First-principles data

| compound | symmetry | case | functional | result |
|---|---|---|---|---|
| Li2SrTa2O7 | I4/mmm | electrons | r2SCAN with spin–orbit coupling | Seebeck coefficient at 600 K (doping 1e+18 per cm³) -568 μV/K; Seebeck coefficient at 600 K (doping 1e+19 per cm³) -371 μV/K; Seebeck coefficient at 600 K (doping 1e+20 per cm³) -183 μV/K; Seebeck coefficient at 600 K (doping 1e+21 per cm³) -43 μV/K |
| orthorhombic AgYBaS$_{3}$ | Cmcm | conduction electrons | r2SCAN with spin–orbit coupling | highest power factor over relaxation time (300 K) 4.1 ×10¹⁰ W/(m K² s); highest power factor over relaxation time (600 K) 12 ×10¹⁰ W/(m K² s); highest power factor over relaxation time (900 K) 21 ×10¹⁰ W/(m K² s) |
| orthorhombic CoSr$_{2}$TlO$_{5}$ | Cmc2$_{1}$ | - | r2SCAN+U | electrons per atom (filled shells, Tl 6s) 0.9; band centre from the valence band top (filled shells, Tl 6s) -5.27 eV; electrons per atom (filled shells, Tl 6p) 0.8; band centre from the valence band top (filled shells, Tl 6p) -2.65 eV; electrons per atom (filled shells, Co 3d) 6.9; band centre from the valence band top (filled shells, Co 3d) -4.33 eV |
| tetragonal NiFeZr$_{2}$Sb$_{2}$ | I-42d | - | DFT-r2SCAN | shear modulus 81 GPa; Young's modulus 204 GPa |
| monoclinic CuCaSbTe$_{3}$ | P2$_{1}$/m | - | r2SCAN+rVV10 shifted to the HSE06 gap | refractive index at long wavelengths 3.72; electronic permittivity 13.9; refractive index at 589 nm 4.86; birefringence at long wavelengths 0.111; birefringence at 589 nm 1.113; onset of direct absorption at 1 per μm 1.62 eV |
| alpha-bismuth ferrite | - | substitutional chromium impurity at the bismuth site, 1 in 8 | r2SCAN+rVV10 | substitution energy -1.18 eV |
| orthorhombic Ga$_{2}$B$_{2}$N$_{3}$As | Imm2 | - | DFT-HSE06 | computed smallest direct gap 2.812 eV |
| tetragonal ZnCa$_{3}$O$_{4}$ | P4/mmm | - | DFT-HSE06 | computed band gap 4.02 eV |
| PtInS | Pmn21 | - | DFT-r2SCAN | states at Fermi level with spin-orbit coupling 0.27 per eV per atom |
| trigonal NbHfInO$_{6}$ | P-31c | - | DFT-r2SCAN | computed least direct gap with spin-orbit coupling 3.38 eV |
| CuAu-ordered AlGaN$_{2}$ | P-4m2 | temperature: 300 | Boltzmann equation in r2SCAN | mean lattice thermal conductivity in r2SCAN at 300 K 143.4 W/(m K); lattice thermal conductivity in its worst direction at 300 K by the Boltzmann equation in r2SCAN 115.56 W/(m K); ratio of the best direction's lattice thermal conductivity to the worst's at 300 K by the Boltzmann equation in r2SCAN 1.36; mean width of the phonons, as a share of their frequency, at 300 K by the Boltzmann equation in r2SCAN 0.33 %; share of the lattice thermal conductivity that is tunnelling between modes at 300 K by the Boltzmann equation in r2SCAN 0.05 % |
| tetragonal Nb$_{2}$Ac$_{3}$N$_{5}$S$_{2}$ | I4/mmm | - | DFT-HSE06 | computed band gap 0.68 eV |